First-principles data

When LaAlGe (lanthanum aluminum germanide) (space group I41md) (element: Ge) is calculated with PBEsol, harmonic, the edge ratio ν_high/ν_low of the lowest-frequency vibrational band gap calculated with PBEsol (1 if no gap opens) is 1.65, the PBEsol zero-point energy is 32.4 meV atom⁻¹, the vibrational entropy at 298 K (PBEsol) is 101.1 J/(mol K), the normalized first moment of the Ge partial phonon DOS (PBEsol) is 151 cm-1, the germanium mean force constant ⟨F⟩ calculated with PBEsol is 123 N/m and the one-dimensional root mean square displacement of germanium atoms at 0 K (PBEsol) is 0.0432 Å.

We ran PBEsol, harmonic on LiN3 (lithium azide) (space group C2/m) and found that its edge ratio ν_high/ν_low of the lowest-frequency vibrational band gap calculated with PBEsol (1 if no gap opens) is 4.24, its PBEsol zero-point energy is 87.5 meV atom⁻¹, its vibrational entropy at 298 K (PBEsol) is 82.0 J/(mol K) and its PBEsol harmonic phonon heat capacity CV at 298 K is 75.6 J/(mol K).

When KF3 (space group R-3m) is calculated with PBEsol, harmonic, the edge ratio ν_high/ν_low of the lowest-frequency vibrational band gap calculated with PBEsol (1 if no gap opens) is 1.45, the PBEsol zero-point energy is 38.2 meV atom⁻¹, the vibrational entropy at 298 K (PBEsol) is 131.2 J/(mol K) and the PBEsol harmonic phonon heat capacity CV at 298 K is 89.6 J/(mol K).

We ran PBEsol, harmonic on Ba2SrAg3P3 (space group P-62m) (element: Sr) and found that its edge ratio ν_high/ν_low of the lowest-frequency vibrational band gap calculated with PBEsol (1 if no gap opens) is 1.27, its PBEsol zero-point energy is 25.2 meV atom⁻¹, its vibrational entropy at 298 K (PBEsol) is 358.2 J/(mol K), its normalized first moment of the Sr partial phonon DOS (PBEsol) is 96 cm-1, its strontium mean force constant ⟨F⟩ calculated with PBEsol is 50 N/m and its one-dimensional root mean square displacement of strontium atoms at 0 K (PBEsol) is 0.0465 Å.

When Mg2NiPdSb2 (space group P-4m2) is calculated with PBEsol, harmonic, the edge ratio ν_high/ν_low of the lowest-frequency vibrational band gap calculated with PBEsol (1 if no gap opens) is 1.27, the PBEsol zero-point energy is 30.8 meV atom⁻¹ and the vibrational entropy at 298 K (PBEsol) is 201.6 J/(mol K).

When CsCl-type ScPt (at: M) is calculated with PBEsol, harmonic, the edge ratio ν_high/ν_low of the lowest-frequency vibrational band gap calculated with PBEsol (1 if no gap opens) is 1.61, the PBEsol zero-point energy is 24.4 meV atom⁻¹, the vibrational entropy at 298 K (PBEsol) is 86.8 J/(mol K), the PBEsol harmonic phonon heat capacity CV at 298 K is 47.6 J/(mol K) and the frequency of the softest M-point phonon calculated with PBEsol (negative if unstable) is 31 cm-1.

We ran PBEsol, harmonic on K4Au2O (space group I4/mmm) (element: K) and found that its edge ratio ν_high/ν_low of the lowest-frequency vibrational band gap calculated with PBEsol (1 if no gap opens) is 1.23, its PBEsol zero-point energy is 19.6 meV atom⁻¹, its vibrational entropy at 298 K (PBEsol) is 348.6 J/(mol K), its PBEsol harmonic phonon heat capacity CV at 298 K is 168.7 J/(mol K), its normalized first moment of the K partial phonon DOS (PBEsol) is 103 cm-1 and its one-dimensional root mean square displacement of potassium atoms at 298 K (PBEsol) is 0.203 Å.

When Os2AlSi (space group Fm-3m) is calculated with PBEsol, harmonic, the edge ratio ν_high/ν_low of the lowest-frequency vibrational band gap calculated with PBEsol (1 if no gap opens) is 1.45, the PBEsol zero-point energy is 42.6 meV atom⁻¹ and the vibrational entropy at 298 K (PBEsol) is 109.2 J/(mol K).

When CsLaO2 (space group P63/mmc) is calculated with PBEsol, harmonic, the edge ratio ν_high/ν_low of the lowest-frequency vibrational band gap calculated with PBEsol (1 if no gap opens) is 1.04, the PBEsol zero-point energy is 35.4 meV atom⁻¹ and the vibrational entropy at 298 K (PBEsol) is 133.2 J/(mol K).

We ran PBEsol, harmonic on rock-salt columbium carbide (NbC) (space group Fm-3m) and found that its edge ratio ν_high/ν_low of the lowest-frequency vibrational band gap calculated with PBEsol (1 if no gap opens) is 2.23, its PBEsol zero-point energy is 72.1 meV atom⁻¹, its vibrational entropy at 298 K (PBEsol) is 34.8 J/(mol K) and its PBEsol harmonic phonon heat capacity CV at 298 K is 36.6 J/(mol K). When it is measured, the standard entropy is 8.9 cal/(mol K) (298 K) and the heat capacity is 36.8 J/(mol K) (B1).

We ran PBEsol, harmonic on NbBe2B2 (space group I4/mmm) and found that its edge ratio ν_high/ν_low of the lowest-frequency vibrational band gap calculated with PBEsol (1 if no gap opens) is 1.56, its PBEsol zero-point energy is 90.7 meV atom⁻¹ and its vibrational entropy at 298 K (PBEsol) is 56.5 J/(mol K).

We ran PBEsol, harmonic on TiTaH4 (space group I41/amd) (element: H) and found that its edge ratio ν_high/ν_low of the lowest-frequency vibrational band gap calculated with PBEsol (1 if no gap opens) is 1.11, its PBEsol zero-point energy is 171.1 meV atom⁻¹, its vibrational entropy at 298 K (PBEsol) is 67.8 J/(mol K), its normalized first moment of the H partial phonon DOS (PBEsol) is 1289 cm-1 and its hydrogen mean force constant ⟨F⟩ calculated with PBEsol is 99 N/m.

When Pd3AuH (space group Pm-3m) is calculated with PBEsol, harmonic, the edge ratio ν_high/ν_low of the lowest-frequency vibrational band gap calculated with PBEsol (1 if no gap opens) is 1.25, the PBEsol zero-point energy is 35.7 meV atom⁻¹, the vibrational entropy at 298 K (PBEsol) is 165.5 J/(mol K) and the PBEsol harmonic phonon heat capacity CV at 298 K is 113.5 J/(mol K).

We ran PBEsol, harmonic on ScAlGe (space group Cmcm) (element: Ge) and found that its edge ratio ν_high/ν_low of the lowest-frequency vibrational band gap calculated with PBEsol (1 if no gap opens) is 1, its PBEsol zero-point energy is 37.9 meV atom⁻¹, its vibrational entropy at 298 K (PBEsol) is 84.3 J/(mol K), its normalized first moment of the Ge partial phonon DOS (PBEsol) is 164 cm-1, its germanium mean force constant ⟨F⟩ calculated with PBEsol is 129 N/m and its one-dimensional root mean square displacement of germanium atoms at 0 K (PBEsol) is 0.0401 Å.

When Cs6OTe2 (space group Fm-3m) (element: Cs) is calculated with PBEsol, harmonic, the edge ratio ν_high/ν_low of the lowest-frequency vibrational band gap calculated with PBEsol (1 if no gap opens) is 1.15, the PBEsol zero-point energy is 13.9 meV atom⁻¹, the vibrational entropy at 298 K (PBEsol) is 507.6 J/(mol K), the PBEsol harmonic phonon heat capacity CV at 298 K is 220.5 J/(mol K), the normalized first moment of the Cs partial phonon DOS (PBEsol) is 54 cm-1 and the one-dimensional root mean square displacement of cesium atoms at 298 K (PBEsol) is 0.188 Å.

When SrAu2Si2 (space group I4/mmm) (element: Au) is calculated with PBEsol, harmonic, the edge ratio ν_high/ν_low of the lowest-frequency vibrational band gap calculated with PBEsol (1 if no gap opens) is 1.25, the PBEsol zero-point energy is 29.2 meV atom⁻¹, the vibrational entropy at 298 K (PBEsol) is 191.0 J/(mol K), the normalized first moment of the Au partial phonon DOS (PBEsol) is 70 cm-1, the gold mean force constant ⟨F⟩ calculated with PBEsol is 74 N/m and the one-dimensional root mean square displacement of gold atoms at 0 K (PBEsol) is 0.0372 Å.

We ran PBEsol, harmonic on ErPO4 (erbium(III) phosphate) (space group Cmcm) and found that its edge ratio ν_high/ν_low of the lowest-frequency vibrational band gap calculated with PBEsol (1 if no gap opens) is 1.1, its PBEsol zero-point energy is 86.6 meV atom⁻¹ and its vibrational entropy at 298 K (PBEsol) is 105.0 J/(mol K).

When antiperovskite SrPt3P (element: Sr) is calculated with PBEsol, harmonic, the edge ratio ν_high/ν_low of the lowest-frequency vibrational band gap calculated with PBEsol (1 if no gap opens) is 1.54, the PBEsol zero-point energy is 27.8 meV atom⁻¹, the vibrational entropy at 298 K (PBEsol) is 196.5 J/(mol K), the PBEsol harmonic phonon heat capacity CV at 298 K is 117.5 J/(mol K), the normalized first moment of the Sr partial phonon DOS (PBEsol) is 130 cm-1 and the one-dimensional root mean square displacement of strontium atoms at 298 K (PBEsol) is 0.088 Å.

When PrMgPb6 (space group Fm-3m) (element: Mg) is calculated with PBEsol, harmonic, the edge ratio ν_high/ν_low of the lowest-frequency vibrational band gap calculated with PBEsol (1 if no gap opens) is 1, the PBEsol zero-point energy is 12.1 meV atom⁻¹, the vibrational entropy at 298 K (PBEsol) is 452.8 J/(mol K), the PBEsol harmonic phonon heat capacity CV at 298 K is 197.6 J/(mol K), the normalized first moment of the Mg partial phonon DOS (PBEsol) is 102 cm-1 and the one-dimensional root mean square displacement of magnesium atoms at 298 K (PBEsol) is 0.214 Å.

When SnMo6S8 (space group R-3) is calculated with PBEsol, harmonic, the edge ratio ν_high/ν_low of the lowest-frequency vibrational band gap calculated with PBEsol (1 if no gap opens) is 1.09, the PBEsol zero-point energy is 43.7 meV atom⁻¹ and the vibrational entropy at 298 K (PBEsol) is 411 J/(mol K).

When Rb2TlIn2 (space group I4/mmm) is calculated with harmonic phonons (PBEsol, with r²SCAN's Born charges), the edge ratio ν_high/ν_low of the lowest-frequency vibrational band gap calculated with PBEsol (1 if no gap opens) is 1, the PBEsol zero-point energy is 12.6 meV atom⁻¹, the vibrational entropy at 298 K (PBEsol) is 290.0 J/(mol K) and the PBEsol harmonic phonon heat capacity CV at 298 K is 123.0 J/(mol K).

We ran PBEsol, harmonic on IrSbAs (space group P21/c) and found that its edge ratio ν_high/ν_low of the lowest-frequency vibrational band gap calculated with PBEsol (1 if no gap opens) is 1.06, its PBEsol zero-point energy is 32.5 meV atom⁻¹ and its vibrational entropy at 298 K (PBEsol) is 95.4 J/(mol K).

When Cr2SiO4 (chromous orthosilicate) (space group Fddd) (element: Si) is calculated with PBEsol, harmonic, the edge ratio ν_high/ν_low of the lowest-frequency vibrational band gap calculated with PBEsol (1 if no gap opens) is 1.38, the PBEsol zero-point energy is 81.3 meV atom⁻¹, the vibrational entropy at 298 K (PBEsol) is 109.9 J/(mol K), the PBEsol harmonic phonon heat capacity CV at 298 K is 121.8 J/(mol K), the normalized first moment of the Si partial phonon DOS (PBEsol) is 560 cm-1 and the one-dimensional root mean square displacement of silicon atoms at 298 K (PBEsol) is 0.061 Å.

We ran PBEsol, harmonic on TiV2H6 (space group I4/mmm) (element: H) and found that its edge ratio ν_high/ν_low of the lowest-frequency vibrational band gap calculated with PBEsol (1 if no gap opens) is 3.36, its PBEsol zero-point energy is 178.3 meV atom⁻¹, its vibrational entropy at 298 K (PBEsol) is 76.5 J/(mol K), its PBEsol harmonic phonon heat capacity CV at 298 K is 78.3 J/(mol K), its normalized first moment of the H partial phonon DOS (PBEsol) is 1314 cm-1 and its one-dimensional root mean square displacement of hydrogen atoms at 298 K (PBEsol) is 0.123 Å.

We ran PBEsol, harmonic on SrAgP (space group P63/mmc) (element: Sr) and found that its edge ratio ν_high/ν_low of the lowest-frequency vibrational band gap calculated with PBEsol (1 if no gap opens) is 1.2, its PBEsol zero-point energy is 26.8 meV atom⁻¹, its vibrational entropy at 298 K (PBEsol) is 113.7 J/(mol K), its PBEsol harmonic phonon heat capacity CV at 298 K is 71.1 J/(mol K), its normalized first moment of the Sr partial phonon DOS (PBEsol) is 111 cm-1 and its one-dimensional root mean square displacement of strontium atoms at 298 K (PBEsol) is 0.097 Å.

We ran PBEsol, harmonic on HfOsP (space group Pnma) and found that its edge ratio ν_high/ν_low of the lowest-frequency vibrational band gap calculated with PBEsol (1 if no gap opens) is 1.73, its PBEsol zero-point energy is 36.9 meV atom⁻¹ and its vibrational entropy at 298 K (PBEsol) is 93.3 J/(mol K).

We ran PBEsol, harmonic on YAu2Al2 (space group I4/mmm) (element: Au) and found that its edge ratio ν_high/ν_low of the lowest-frequency vibrational band gap calculated with PBEsol (1 if no gap opens) is 1.43, its PBEsol zero-point energy is 30.0 meV atom⁻¹, its vibrational entropy at 298 K (PBEsol) is 186.0 J/(mol K), its normalized first moment of the Au partial phonon DOS (PBEsol) is 90 cm-1, its gold mean force constant ⟨F⟩ calculated with PBEsol is 128 N/m and its one-dimensional root mean square displacement of gold atoms at 0 K (PBEsol) is 0.035 Å.

When Li2CuCoO4 (space group R-3m) is calculated with PBEsol, harmonic, the edge ratio ν_high/ν_low of the lowest-frequency vibrational band gap calculated with PBEsol (1 if no gap opens) is 1, the PBEsol zero-point energy is 68.4 meV atom⁻¹, the vibrational entropy at 298 K (PBEsol) is 124.8 J/(mol K) and the PBEsol harmonic phonon heat capacity CV at 298 K is 152.8 J/(mol K).

When La(CN2)I (space group P21/m) is calculated with PBEsol, harmonic, the edge ratio ν_high/ν_low of the lowest-frequency vibrational band gap calculated with PBEsol (1 if no gap opens) is 1.54, the PBEsol zero-point energy is 79.1 meV atom⁻¹, the vibrational entropy at 298 K (PBEsol) is 137.5 J/(mol K) and the PBEsol harmonic phonon heat capacity CV at 298 K is 94.5 J/(mol K).

We ran PBEsol, harmonic on NiSi4 (space group P3m1) and found that its edge ratio ν_high/ν_low of the lowest-frequency vibrational band gap calculated with PBEsol (1 if no gap opens) is 1.06, its PBEsol zero-point energy is 51.9 meV atom⁻¹ and its vibrational entropy at 298 K (PBEsol) is 114.0 J/(mol K).

We ran PBEsol, harmonic on ThPtSi (space group P-6m2) (at: A) and found that its edge ratio ν_high/ν_low of the lowest-frequency vibrational band gap calculated with PBEsol (1 if no gap opens) is 1.07, its PBEsol zero-point energy is 27.2 meV atom⁻¹, its vibrational entropy at 298 K (PBEsol) is 120.6 J/(mol K), its PBEsol harmonic phonon heat capacity CV at 298 K is 70.5 J/(mol K) and its lowest PBEsol phonon frequency at the A point (negative if imaginary) is 56 cm-1.

When SrSnAs2 (space group I4/mcm) is calculated with PBEsol, harmonic, the edge ratio ν_high/ν_low of the lowest-frequency vibrational band gap calculated with PBEsol (1 if no gap opens) is 1, the PBEsol zero-point energy is 23.1 meV atom⁻¹ and the vibrational entropy at 298 K (PBEsol) is 162.4 J/(mol K).